Computed values

With PET-MAD-S 1.6 (machine-learned potential), we obtain for CsNbBr₆ (R3̄m) a unit-cell volume (hexagonal axes) of 906.4 Å³ and a number of formula units Z of 3.
With DFT-PBEsol, we obtain for GdRu2Si2 (I4/mmm) a unit-cell volume of 164.3 Å³, a number of formula units Z of 2 and a volume per atom of 16.43 Å³.